## rhodium vanadium oxide RhVO₄ (No. 63)
r2SCAN results
conduction-band Fröhlich electron–phonon coupling constant: 0.668
electron polaron binding energy E_p: 64 meV
hole polaron coupling constant (Froehlich alpha): 0.654
E_bind of the hole polaron: 62 meV
effective longitudinal optical phonon frequency: 93 meV

## Ca-Zn-Ga compound Ca₆ZnGa (No. 139)
SG4 results
calculated E_g: 0.00 eV

## zirconium antimonide ZrSb (No. 194)
r2SCAN+rVV10 results
mean net atomic charge of Zr from Bader analysis: 1.46 e
mean net atomic charge of Sb from Bader analysis: -1.46 e

## P-4m2 InGaAs2(100) [zincblende (110)] on P-4m2 AlInAs2(112) [zincblende (110)], fit 4
r2SCAN+rVV10 results
W_sep: 1.60 J/m^2
shortest cross-interface distance d_min: 2.46 Å
interface dipole energy: 0.13 eV

## amorphous Ge26Sb6Te56Se12
r2SCAN with HSE06's shift results
remark: a learned potential made the glass
refractive index at 1550 nm: 4.233

## Sr6Y2Al4O15 (C2)
r2SCAN results
remark: without LO-TO splitting
maximum zone-center phonon frequency (no LO-TO splitting): 910 cm^-1

## Mg₃TeO₆ (No. 148), conduction electrons
r2SCAN with spin–orbit coupling results
thermopower S with 1e+18 carriers/cm³ at 600 K: -480 uV/K
thermopower S with 1e+19 carriers/cm³ at 600 K: -285 uV/K
thermopower S with 1e+20 carriers/cm³ at 600 K: -116 uV/K

## Ba-Pd-Ag-Au compound Ba₈PdAg₂Au (No. 10)
r2SCAN results
single-crystal elastic constant C11: 22.1 GPa
single-crystal elastic constant C12: 8.9 GPa
single-crystal elastic constant C13: 11.5 GPa
single-crystal elastic constant C22: 22.7 GPa
single-crystal elastic constant C23: 13.1 GPa
single-crystal elastic constant C33: 23.8 GPa

## silver magnesium indium selenide AgMg₂InSe₄ (No. 8), at 300 K
r2SCAN+rVV10 results
frequency at 50% cumulative lattice thermal conductivity: 52 cm^-1
frequency at 90% cumulative lattice thermal conductivity: 96 cm^-1

## magnesium hafnium tin oxide Mg₂HfSnO₆ (No. 146)
r2SCAN with spin–orbit coupling results
valence-band spin splitting: 29 meV
conduction-band spin splitting Δ_c: 0.00 meV

## Cs₂SbBr₆ (No. 225)
r2SCAN+rVV10 results
incompressibility: 17 GPa

## copper gallium molybdenum oxide CuGaMo₂O₈ (No. 15)
r2SCAN results
formation energy per atom: -1.90 eV per atom

## MnGeAs₂ (No. 122), on the r2SCAN structure
LC-ωPBE results
calculated E_g: 5.96 eV

## titanium niobium antimonide TiNb₅Sb₂ (No. 115)
HSE06 results
lowest zone-centre optic mode frequency (negative when imaginary): 101.9 cm^-1

## Ag-Zn-Ga compound AgZn₅Ga₂ (No. 139)
r2SCAN results
interband imaginary permittivity ε″ at 0.5 eV: 82
interband imaginary permittivity ε″ at 0.75 eV: 35
interband imaginary permittivity ε″ at 1 eV: 40
interband imaginary permittivity ε″ at 1.25 eV: 48
interband imaginary permittivity ε″ at 1.5 eV: 48
interband imaginary permittivity ε″ at 2 eV: 19

## AlGaAs (Al fraction 0.125)/Ge, strained to Ge (110)
HSE06 with spin–orbit coupling results
VBO (Al₀.₁₂₅Ga₀.₈₇₅As − Ge): -0.673 eV
calculated band gap E_g of Al₀.₁₂₅Ga₀.₈₇₅As: 1.440 eV
calculated band gap E_g of Ge: 0.716 eV